optPBE-vdW gives GaCoOsZr in F-43m (on the lattice of ZrFeCoGa) a D(E) averaged from about 0.2 eV below to about 0.2 eV above E_F of 0.240 states/eV per atom, an average Fermi velocity of 2.581 10⁵ m/s, a VRH shear modulus G of 100.2 GPa, a VRH-averaged elastic modulus E of 268.5 GPa, an elastic stiffness constant C11 of 389.4 GPa and an elastic stiffness constant C12 of 224.4 GPa.